MgScAuPt [P4mm] | PBEsol | volume of the conventional unit cell (Z = 1): 69.40 Å³ | volume per atom: 17.35 Å³
ScNiAl2 [Cmcm, #63] | r2SCAN | volume of the conventional unit cell (Z = 4): 252.2 Å³
PrCd2Sb [P4/mmm] | r2SCAN+rVV10 | volume of the conventional unit cell: 102.5 Å³ | number of formula units Z: 1
Cs2KGaF6 [Fm-3m] | r2SCAN | volume of the conventional unit cell: 723.6 Å³ | number of atoms in the cell: 40
BeCd3SeTe3 [Cm] | vdW-DF3-opt1 | volume of the conventional unit cell: 475.6 Å³ | number of formula units Z: 2
Mg4ZnSe2Te3 [R3m, #160] | AM05+U | volume of the conventional unit cell (hexagonal axes): 891.0 Å³ | number of atoms in the cell: 30
Ta5Nb3Se4 [I4mm, #107] | rVV10 | volume of the conventional unit cell: 473.6 Å³ | number of formula units Z: 2
Sc2SnTe5 [C2/m, #12] | r2SCAN+rVV10 | volume of the conventional unit cell: 1013 Å³ | number of atoms in the cell: 32 | volume per atom: 31.65 Å³
GaAl5As6 [P3m1, #156] | PBEsol | volume of the conventional unit cell (12 atoms): 274.7 Å³
scheelite HfGeO4 | rVV10 | volume of the conventional unit cell (Z = 4): 258.5 Å³
Sn3WS4Se4 [P-6m2] | rVV10 | volume of the conventional unit cell (Z = 1): 281.7 Å³ | volume per atom: 23.48 Å³
3R-AgInO2 | r2SCAN | volume of the conventional unit cell (hexagonal axes, 12 atoms): 177.0 Å³